Sr2Y4Sb3N2 (I4/mmm, no. 139)
functional: r2SCAN+rVV10
average Bader volume per Sr atom: 20.6 Å3
average Bader volume per Y atom: 15.9 Å3
average Bader volume per Sb atom: 47.7 Å3
average Bader volume per N atom: 18.9 Å3

Tl2TiI2Br4 (I4/mmm, no. 139)
functional: r2SCAN+rVV10
average Bader volume per Tl atom: 32.1 Å3
average Bader volume per Ti atom: 9.4 Å3
average Bader volume per I atom: 41.0 Å3
average Bader volume per Br atom: 33.9 Å3